Calculated properties

| crystal | symmetry | theory | formation energy relative to the convex hull [meV per atom] | cohesive energy per atom [eV atom⁻¹] | N(E_F) [per eV per atom] | γ_band [mJ/(mol K²)] | mass per unit volume [g/cm3] | energy of formation including the spin-orbit interaction [eV atom⁻¹] |
|---|---|---|---|---|---|---|---|---|
| Eu5 O12 Re2 | #12 | DFT (r2SCAN) | 0.0 | 5.93 | 0.70 | 31.2 | 8.14 | -2.774 |